Calculated properties

| Compound | Symmetry | Case | Functional | Remark | Result |
|---|---|---|---|---|---|
| P-3m1 HfSe2 (0001) on top of F-43m CdTe (110) | - | - | r²SCAN+rVV10 | - | work of separation W_sep 0.19 J m⁻²; shortest interfacial contact distance 3.64 Å; interface dipole potential step ΔV 0.05 eV |
| CaSb2O4 | C2/m | - | r²SCAN and r²SCAN+rVV10 | - | electronic dielectric constant 4.35; ionic contribution to the dielectric constant 9.45; RI 2.09; birefringence 0.249; reflectance in the transparent region below the gap 0.124; high-frequency polarizability α_∞ 14.4 Å³ per formula unit |
| tetragonal rutile SnO2 | - | complex of oxygen-site nitrogen and tin-site indium | HSE | at or just beyond a band edge in HSE06 | (-/2-) level relative to the valence band maximum 3.15 eV; (-/2-) level's depth below the conduction band minimum -0.31 eV |
| NaBaAsO4 | P3m1 | - | HSE | - | calculated smallest direct gap 5.62 eV; calculated E_gap with SO coupling 5.62 eV; density ρ 4.61 g/cc; energy relative to competing phases 22 meV atom⁻¹ |
| CsTlHI3 | Cmcm | - | r²SCAN+rVV10 | - | mean atomic volume 43.4 Å³/atom |
| cubic GaMo4Se8 | - | (311) facet, top layer Mo (out of GaMo), then 2 Se and Mo, from the bulk band edges | r²SCAN | - | surface ionization energy 4.19 eV |
| Ba(BrO3)2 | C2/c | electrons | r²SCAN + SOC | - | max. power factor/τ (T = 300 K) 15 ×10¹⁰ W/(m K² s); max. power factor/τ (T = 600 K) 25 ×10¹⁰ W/(m K² s); max. power factor/τ (T = 900 K) 32 ×10¹⁰ W/(m K² s) |
| MgCd2Se3 | C2/m | (110) facet, 11.2 Å thick film | HISS+SOC | - | calculated electronic band gap 1.98 eV |
| SrSiTeO6 | P312 | - | r²SCAN | - | static dielectric constant κ 8.7 |
| MgGeAs2 | I-42d | Pd on Ge's site | r²SCAN, against HSE06's band edges | - | E_C − E_D 1.17 eV; defect acceptor level above the valence band edge 0.73 eV; trap depth of the deepest defect level, relative to the nearest band edge 0.73 eV |
| SrFePuN3 | P2_1/m | - | HSE | - | calculated electronic band gap 1.99 eV |
| ordered In0.5Al0.5N | Pna2_1 | (100) facet, 8.6 Å thick film | optB88-vdW | - | surface ionization energy 5.57 eV |
| MgRu2Ge2 | P4/mbm | - | r²SCAN | - | imaginary part of the interband dielectric function at 0.5 eV 38; imaginary part of the interband dielectric function at 0.75 eV 27; imaginary part of the interband dielectric function at 1 eV 26; imaginary part of the interband dielectric function at 1.25 eV 26; imaginary part of the interband dielectric function at 1.5 eV 18; imaginary part of the interband dielectric function at 2 eV 13 |
| TaW2Cr | Imm2 | - | HSE | - | calculated electronic band gap 0.00 eV |
| CaLa2In3 | P-3m1 | - | r²SCAN | - | electronic DOS at the Fermi energy 0.58 per eV per atom |
| AgAuGa | P-6m2 | - | r²SCAN | - | occupation n_4p per Ga atom 2.4; occupied Ga 4p band center relative to the Fermi level -3.99 eV |